Simulation summary

GGA-PBEsol gives Fe4PtNi5 (P2/m, #10) a volume of the unit cell of 113.1 Å³, a number of atoms in the cell of 10 and a volume per atom of 11.31 Å³.

GGA-PBE gives InAlBi2 (R-3m, #166) a volume of the conventional unit cell (hexagonal axes, 12 atoms) of 350.6 Å³.

r2SCAN meta-GGA predicts that Au3Mg2Cu2 (I4mm, #107) has a volume of the unit cell of 223.6 Å³ and a number of atoms in the cell of 14.

GGA-PBE predicts that Sn3CO8 (P3m1) has a cell volume V (Z = 1) of 278.7 Å³.

r2SCAN+rVV10 predicts that Sc6Sn2O (P-3m1, #164) has a volume of the unit cell (9 atoms) of 176.6 Å³.

PBE+D3 gives BiSbTe3 (C2/m, #12) a cell volume V (Z = 4) of 680.8 Å³.

BEEF-vdW gives PtBiS (P213) a volume of the conventional unit cell (12 atoms) of 268.7 Å³ and a volume per atom of 22.39 Å³.

PET-OMAD-S (machine-learned potential) predicts that Al4NAs2Sb (Pmm2, #25) has a volume of the conventional unit cell (8 atoms) of 160.6 Å³ and a volume per atom of 20.07 Å³.